Calculated properties

Ca3SbBO3 (space group #194), La at the Ca position, site 2b at 0 0 0.25, in the growth that favours it most / r2SCAN with HSE06 band edges (remark: further charges may be stable) / defect formation energy at the valence band maximum (q = +1) -0.93 eV
Li2SnSe3 (space group #9), Sb at the Sn position, in the growth that favours it most / r2SCAN+rVV10 with HSE06 band edges / defect formation energy at the valence band maximum (q = +1) -0.37 eV / defect formation energy at the valence band maximum (q = 0) 0.69 eV / defect formation energy at the valence band maximum (q = -1) 2.26 eV
InGa2As3 (space group #9), As on the Ga site, site 4a at 0.0 0.42 -0.0, in the growth that favours it most / r2SCAN+rVV10 with HSE06 band edges / defect formation energy at the valence band maximum (q = +2) 0.56 eV / defect formation energy at the valence band maximum (q = +1) 0.98 eV / defect formation energy at the valence band maximum (q = 0) 1.78 eV / defect formation energy at the valence band maximum (q = -1) 3.27 eV
Y3Cu3Sb4 (space group I-43d), Sn on Sb's site, in the growth that favours it most / r2SCAN with HSE06 band edges / defect formation energy at the valence band maximum (q = 0) 1.19 eV / defect formation energy at the valence band maximum (q = -1) 1.20 eV
Sc4C3 (space group I-43d), P on C's site, in the growth that favours it most / r2SCAN with HSE06 band edges (remark: further charges may be stable) / defect formation energy at the valence band maximum (q = +1) 0.99 eV / defect formation energy at the valence band maximum (q = 0) 2.00 eV
4H-SnS2, H at an interstitial site, in the growth that favours it most / r2SCAN+rVV10 with HSE06 band edges (remark: further charges may be stable) / defect formation energy at the valence band maximum (q = +1) -0.52 eV / defect formation energy at the valence band maximum (q = -1) 3.73 eV
Zn2SiO4 (space group #122), O interstitial, in the growth that favours it most / r2SCAN with HSE06 band edges (remark: further charges may be stable) / defect formation energy at the valence band maximum (q = +1) 1.99 eV / defect formation energy at the valence band maximum (q = 0) 3.36 eV / defect formation energy at the valence band maximum (q = -1) 6.72 eV / defect formation energy at the valence band maximum (q = -2) 9.82 eV
YBS3O12 (space group C2/c), Ge on B's site, in the growth that favours it most / r2SCAN with HSE06 band edges / defect formation energy at the valence band maximum (q = +1) -1.49 eV / defect formation energy at the valence band maximum (q = 0) 2.23 eV / defect formation energy at the valence band maximum (q = -1) 5.54 eV
MgZnSe2 (space group #122), Al at the Mg position, in the growth that favours it most / r2SCAN+rVV10 with HSE06 band edges / defect formation energy at the valence band maximum (q = +1) -1.86 eV / defect formation energy at the valence band maximum (q = 0) 1.16 eV / defect formation energy at the valence band maximum (q = -1) 4.74 eV
Ge4SeS3 (space group #2), Ge monovacancy, site 2i at 0.24 0.86 0.37, in the growth that favours it most / r2SCAN+rVV10 with HSE06 band edges / defect formation energy at the valence band maximum (q = +2) 1.74 eV / defect formation energy at the valence band maximum (q = +1) 2.32 eV / defect formation energy at the valence band maximum (q = 0) 1.63 eV / defect formation energy at the valence band maximum (q = -1) 1.72 eV / defect formation energy at the valence band maximum (q = -2) 1.89 eV
orthorhombic Ca2Si (space group Pnma), Na on Ca's site, site 4c at 0.02 0.25 0.18, in the growth that favours it most / r2SCAN with HSE06 band edges / defect formation energy at the valence band maximum (q = 0) 0.86 eV / defect formation energy at the valence band maximum (q = -1) 0.87 eV
hexagonal perovskite Ba5Ta4O15, O interstitial, in the growth that favours it most / r2SCAN with HSE06 band edges / defect formation energy at the valence band maximum (q = +1) 1.47 eV / defect formation energy at the valence band maximum (q = 0) 2.62 eV / defect formation energy at the valence band maximum (q = -1) 6.70 eV
Bi7Nb3O18 (space group #1), H at an interstitial site, in the growth that favours it most / r2SCAN with HSE06 band edges / defect formation energy at the valence band maximum (q = +1) -1.40 eV / defect formation energy at the valence band maximum (q = -1) 4.10 eV
BaAgScSe3 (space group #11), Ag monovacancy, in the growth that favours it most / r2SCAN+rVV10 with HSE06 band edges / defect formation energy at the valence band maximum (q = 0) 0.80 eV / defect formation energy at the valence band maximum (q = -1) 0.82 eV
La2MgGeO6 (space group R-3), Ge vacancy, in the growth that favours it most / r2SCAN with HSE06 band edges (remark: further charges may be stable) / defect formation energy at the valence band maximum (q = -4) 13.09 eV
1T-ZrS2, Li at an interstitial site, in the growth that favours it most / r2SCAN+rVV10 with HSE06 band edges / defect formation energy at the valence band maximum (q = +1) -1.39 eV / defect formation energy at the valence band maximum (q = 0) 0.27 eV
BaV2TeO8 (space group #14), H at an interstitial site, in the growth that favours it most / r2SCAN with HSE06 band edges / defect formation energy at the valence band maximum (q = +1) -1.34 eV
orthorhombic BaF2 (space group Pnma), interstitial Li, in the growth that favours it most / r2SCAN with HSE06 band edges (remark: further charges may be stable) / defect formation energy at the valence band maximum (q = +1) -6.01 eV / defect formation energy at the valence band maximum (q = -1) 11.13 eV
CaSe2O5 (space group #61), C at the O position, site 8c at 0.21 0.21 0.01, in the growth that favours it most / r2SCAN with HSE06 band edges (remark: further charges may be stable) / defect formation energy at the valence band maximum (q = +2) 2.52 eV / defect formation energy at the valence band maximum (q = +1) 4.03 eV / defect formation energy at the valence band maximum (q = 0) 5.91 eV / defect formation energy at the valence band maximum (q = -1) 8.47 eV
BaSiN2 (space group Cmce), N vacancy, site 8f at 0 0.1 0.42, in the growth that favours it most / r2SCAN with HSE06 band edges / defect formation energy at the valence band maximum (q = +3) -1.47 eV / defect formation energy at the valence band maximum (q = +2) -1.25 eV / defect formation energy at the valence band maximum (q = +1) -0.62 eV / defect formation energy at the valence band maximum (q = 0) 2.38 eV / defect formation energy at the valence band maximum (q = -1) 5.57 eV / defect formation energy at the valence band maximum (q = -2) 9.73 eV
ScI3 (space group #148), Sc interstitial, in the growth that favours it most / r2SCAN+rVV10 with HSE06 band edges (remark: further charges may be stable) / defect formation energy at the valence band maximum (q = +3) -5.58 eV / defect formation energy at the valence band maximum (q = +2) -4.18 eV / defect formation energy at the valence band maximum (q = +1) -2.21 eV / defect formation energy at the valence band maximum (q = 0) 0.11 eV
α-Al2O3, Cu at an interstitial site, in the growth that favours it most / r2SCAN with HSE06 band edges / defect formation energy at the valence band maximum (q = +1) 1.85 eV / defect formation energy at the valence band maximum (q = -1) 16.32 eV / defect formation energy at the valence band maximum (q = -2) 24.55 eV / defect formation energy at the valence band maximum (q = -3) 33.49 eV
alpha-TeO2, Li at an interstitial site, in the growth that favours it most / r2SCAN with HSE06 band edges (remark: further charges may be stable) / defect formation energy at the valence band maximum (q = +1) -1.14 eV
CaCuSb (space group #194), Ca on the Cu site, in the growth that favours it most / r2SCAN with HSE06 band edges / defect formation energy at the valence band maximum (q = +1) 2.51 eV / defect formation energy at the valence band maximum (q = 0) 2.79 eV
SnPO3F (space group P21/c), interstitial O, in the growth that favours it most / r2SCAN+rVV10 with HSE06 band edges (remark: further charges may be stable) / defect formation energy at the valence band maximum (q = 0) 1.34 eV / defect formation energy at the valence band maximum (q = -1) 4.69 eV
diopside-type CaMgGe2O6, Eu at the Ca position, in the growth that favours it most / r2SCAN with HSE06 band edges / defect formation energy at the valence band maximum (q = +1) -3.15 eV / defect formation energy at the valence band maximum (q = 0) 0.09 eV / defect formation energy at the valence band maximum (q = -1) 5.53 eV
W2SeS3 (space group P-6m2), Se vacancy, in the growth that favours it most / r2SCAN+rVV10 with HSE06 band edges / defect formation energy at the valence band maximum (q = 0) 1.61 eV / defect formation energy at the valence band maximum (q = -1) 3.10 eV
Cu3PS4 (space group Pmn21), S vacancy, site 4b at 0.24 0.67 0.62, in the growth that favours it most / r2SCAN with HSE06 band edges (remark: further charges may be stable) / defect formation energy at the valence band maximum (q = 0) 1.25 eV
Tb3ONSe2 (space group C2/m), C on O's site, in the growth that favours it most / r2SCAN with HSE06 band edges (remark: further charges may be stable) / defect formation energy at the valence band maximum (q = -2) 6.96 eV
Ga2TeSe2 (space group I41md), interstitial Te, in the growth that favours it most / r2SCAN+rVV10 with HSE06 band edges (remark: further charges may be stable) / defect formation energy at the valence band maximum (q = +3) 0.95 eV / defect formation energy at the valence band maximum (q = +2) 0.54 eV / defect formation energy at the valence band maximum (q = +1) 1.07 eV / defect formation energy at the valence band maximum (q = 0) 1.14 eV / defect formation energy at the valence band maximum (q = -1) 3.45 eV / defect formation energy at the valence band maximum (q = -2) 5.70 eV
HgBeS2 (space group #122), S monovacancy, in the growth that favours it most / r2SCAN with HSE06 band edges (remark: further charges may be stable) / defect formation energy at the valence band maximum (q = +2) -0.64 eV / defect formation energy at the valence band maximum (q = +1) 0.82 eV / defect formation energy at the valence band maximum (q = 0) 1.32 eV / defect formation energy at the valence band maximum (q = -1) 3.87 eV / defect formation energy at the valence band maximum (q = -2) 6.27 eV
Zn2SnSe4 (space group #82), Sn monovacancy, in the growth that favours it most / r2SCAN+rVV10 with HSE06 band edges (remark: further charges may be stable) / defect formation energy at the valence band maximum (q = +2) 1.07 eV / defect formation energy at the valence band maximum (q = +1) 1.66 eV / defect formation energy at the valence band maximum (q = 0) 2.68 eV / defect formation energy at the valence band maximum (q = -1) 3.91 eV / defect formation energy at the valence band maximum (q = -2) 5.32 eV / defect formation energy at the valence band maximum (q = -3) 7.12 eV